| Compound | Functional | Energy per unit interface area [J m-2] |
|---|---|---|
| Hf$_{2}$Au on AlAs (001) | r2SCAN | 0.61 |
| ZrSi$_{2}$ on Cd$_{2}$SeTe (001) | r2SCAN | -0.13 |
| ZrCu$_{5}$ on CdZnTe$_{2}$ (001) | r2SCAN | 0.53 |
| CuAl$_{2}$ on BAs (001) | r2SCAN | 0.81 |